Calculations on CoZnI3Br (P1) with r2SCAN+D3(BJ) (remark: another spin order may be lower) yield a total magnetic moment of 3.0 μB/formula unit.
Calculations on MoMn (Fd-3m) with GGA-PBEsol yield a total magnetic moment of 0.00 μB/formula unit.
Calculations on Na2Ba4(O2)5 (C2/m) with r²SCAN yield a total magnetic moment of 0.00 μB/formula unit.
Calculations on CuZnCl4 (P-4m2) with PBE+D3 (remark: another spin order may be lower) yield a total magnetic moment of 0.93 μB/formula unit.
With r²SCAN, we obtain for Ca2CoOsO6 (I4/m) (remark: another spin order may be lower) a total magnetic moment of 4.83 μB/formula unit.
Calculations on Ba2InSbSe5 (Cmc21) with GGA-PBE yield a total magnetic moment of 0.00 μB/formula unit.
With r²SCAN, we obtain for Fe2Co2Ge (R-3m) a total magnetic moment of 8.64 μB/formula unit.
With r2SCAN+rVV10, we obtain for Rb2AuInI6 (Cm) a total magnetic moment of 0.00 μB/formula unit.
Calculations on CuWO3 (P-62m) with r²SCAN yield a total magnetic moment of 0.00 μB/formula unit.
Calculations on Sr2CuGa (Amm2) with r²SCAN yield a total magnetic moment of 0.00 μB/formula unit.
Calculations on Sm2Gd2Cu2TiO10 (P21/c) with r2SCAN+U (remark: 4f moments left out) yield a total magnetic moment of 0.00 μB/formula unit.
Calculations on WMnB8 (P2/m) with LDA (remark: another spin order may be lower) yield a total magnetic moment of 0.57 μB/formula unit.
Calculations on O3-KCrS2 with HSE yield a total magnetic moment of 3.0 μB/formula unit.
Calculations on LaNi3CuZn (P2/m) with r²SCAN yield a total magnetic moment of 0.00 μB/formula unit.
With GGA-PBEsol, we obtain for CoNi (P-6m2) a total magnetic moment of 2.39 μB/formula unit.
Calculations on Cs2TiSe3 (Cmcm) with r²SCAN yield a total magnetic moment of 0.00 μB/formula unit.
With HSE, we obtain for MnZrO3 (R-3) a total magnetic moment of 0.00 μB/formula unit.
With LDA+SOC, we obtain for CoAl5 (P-3m1) a total magnetic moment of 0.5 μB/formula unit.
With r²SCAN, we obtain for LaAlSi (P-6m2) a total magnetic moment of 0.00 μB/formula unit.
With r²SCAN, we obtain for TiNb5W2Co4 (I4/mmm) (remark: another spin order may be lower) a total magnetic moment of 5.61 μB/formula unit.
Calculations on Mn3AlC (Pm-3m) with PW91 (remark: other calculations of this phase find no net moment) yield a total magnetic moment of 3.87 μB/formula unit.
Calculations on VRu2Pt (P4/mmm) with r²SCAN yield a total magnetic moment of 0.00 μB/formula unit.
With r²SCAN, we obtain for FeRhPd6 (Fm-3m) a total magnetic moment of 6.85 μB/formula unit.
With GGA-PBEsol, we obtain for CoTi (Pm-3m) (remark: doubtful) a total magnetic moment of 0.69 μB/formula unit.
With r2SCAN+U, we obtain for RuVO4 (Cc) (remark: the magnetic order is undecided) a total magnetic moment of 0.00 μB/formula unit.
Calculations on Zr2Co2Ir2ZnAl (P-4m2) with r²SCAN yield a total magnetic moment of 0.00 μB/formula unit.
With r²SCAN, we obtain for C15 TiFe2 a total magnetic moment of 3.38 μB/formula unit.
Calculations on K3Hg8In3 (Immm) with r2SCAN+rVV10 yield a total magnetic moment of 0.00 μB/formula unit.
With GGA-PBEsol, we obtain for MoTiV2O8 (Cm) (remark: another spin order may be lower) a total magnetic moment of 3.42 μB/formula unit.
With r2SCAN+rVV10, we obtain for SrCl2·6H2O (P321) a total magnetic moment of 0.00 μB/formula unit.
Calculations on FePtNi6 (P4/mmm) with WC yield a total magnetic moment of 7.10 μB/formula unit.
With r²SCAN, we obtain for Ta3Nb3Pb2 (P4mm) a total magnetic moment of 0.00 μB/formula unit.